orthorhombic KWSbO<sub>6</sub> in Ima2 by DFT (r2SCAN) => total magnetic moment per formula unit 0.00 μB
orthorhombic Rb<sub>2</sub>Na<sub>3</sub>TlO<sub>4</sub> in Ibam by DFT (r2SCAN) => total spin moment 0.00 μB/formula unit
monoclinic ZnMnO<sub>3</sub> in C2/m by r2SCAN+U => magnetic moment 0.00 μB per formula unit
orthorhombic iron monoboride in Pnma by DFT (PBEsol) => net moment per formula unit 1.11 μB